First-principles data

Crystal, Symmetry, System, Functional, Remark, Result, experiment
Cd4AtI7, Cm, -, SCAN+rVV10, doubtful: it includes the strain energy of another functional's geometry, E_f -0.87 eV/atom, -
LiBaPuO3, P21/m, -, r²SCAN shifted to the HSE06 gap, -, static index of refraction (electronic only) 2.14; optical dielectric constant 4.60; 589 nm refractive index 2.23; birefringence in the long-wavelength limit 0.253; optical anisotropy Δn (589 nm) 0.245; photon energy at which the direct absorption coefficient reaches 1 μm⁻¹ 1.65 eV, -
Na3AgO2, Ibam, positive charge carriers (holes), r²SCAN + spin-orbit coupling, -, peak τ-scaled power factor σS²/τ at 300 K under the constraint abs(S) ≥ 100 μV K⁻¹ 7.1 ×10¹⁰ W/(m K² s), -
PaOTeI, R3m, -, r²SCAN+rVV10, -, ab-plane effective electron mass 5.3 mₑ; m_e* along c 1.5 mₑ, -
TaNb2Rh, P42/mmc, -, r²SCAN, -, Bader volume averaged over Ta sites 16.3 Å^3; Bader volume averaged over Nb sites 15.3 Å^3; Bader volume averaged over Rh sites 21.1 Å^3, -
MgZn3(CO3)4, R-3, -, r²SCAN, -, formation energy relative to the convex hull 0.0 meV atom⁻¹; E_coh 5.27 eV/atom; theoretical density 4.10 g/cc, -
Ba3CaGe2, Ibam, electrons, r²SCAN + spin-orbit coupling, "The undoped crystal's own electrons and holes change the coefficient by 10 μV/K or more up to 10¹⁸ per cm³ at 300 K, up to 10¹⁹ at 600 K and up to 10²⁰ at 900 K, and the second set's often at heavier doping and lower temperature too. Those values hang on the gap, and on giving electrons and holes the same relaxation time. r2SCAN usually makes a gap too narrow. HSE06 gives these bands a gap of 0.33 eV", maximum power factor divided by relaxation time at 300 K 3.3 ×10¹⁰ W/(m K² s); maximum power factor divided by relaxation time at 600 K 12 ×10¹⁰ W/(m K² s); maximum power factor divided by relaxation time at 900 K 19 ×10¹⁰ W/(m K² s), -
Ga5AlN5As, Cm, "point defect V_Ga^{0} (site 1 of 5), 36-atom cell, from the pure elements", SevenNet-l3i5 (machine-learned potential), -, formation enthalpy 0.13 eV, -
PuSI, Pmmn, -, r²SCAN+rVV10, -, E_f -1.78 eV/atom, -
Si2(CN2)N2, Aea2, -, r²SCAN, -, percent expansion of the a axis for 1% volume expansion 0.53; percentage b-axis strain at 1% volumetric strain 0.04; Δc/c_0 in percent at a ΔV/V_0 of 1% 0.43, -
K2U3Te4O18, P-1, -, r²SCAN, -, C11 121 GPa; C12 13.2 GPa; C13 10.8 GPa; C22 117 GPa; C23 23.7 GPa; C33 74.5 GPa, -
Te4O9, R-3, positive charge carriers (holes), r²SCAN + spin-orbit coupling, -, Seebeck coefficient S at T = 300 K and doping concentration 1e+18 cm⁻³ 713 uV/K; Seebeck coefficient S at T = 300 K and doping concentration 1e+19 cm⁻³ 515 uV/K; Seebeck coefficient S at T = 300 K and doping concentration 1e+20 cm⁻³ 318 uV/K; Seebeck coefficient S at T = 300 K and doping concentration 1e+21 cm⁻³ 134 uV/K, -
I4mm Pb2ZrTiO6(100) [perovskite (110)] on I-42m Ag2ZnSnS4(001), -, -, r²SCAN+rVV10, -, shortest interfacial contact distance 2.23 Å, -
Ba2BiO4, P1, -, r²SCAN + spin-orbit coupling, "The undoped crystal's own electrons and holes change the coefficient by 10 μV/K or more up to 10¹⁹ per cm³ at 300 K, up to 10²⁰ at 600 K and up to 10²⁰ at 900 K, and the second set's often at heavier doping and lower temperature too. Those values, of which some even have their sign reversed, hang on the gap, and on giving electrons and holes the same relaxation time. r2SCAN usually makes a gap too narrow. HSE06 gives these bands a gap of 0.59 eV", intrinsic carrier concentration at 300 K 7.4e+17 cm⁻³; intrinsic carrier concentration at 600 K 1.5e+19 cm⁻³; intrinsic carrier concentration at 900 K 4.8e+19 cm⁻³, -
HgGa2Se2, R-3m, -, r²SCAN+rVV10, -, V/N 26.4 A^3/atom, -
eriochalcite (CuCl2·2H2O), -, -, r²SCAN+rVV10, -, formation energy relative to the convex hull 0.0 meV atom⁻¹; E_coh 3.40 eV/atom; theoretical density 2.65 g/cc, density = 2.54 g/cm³ (orthorhombic)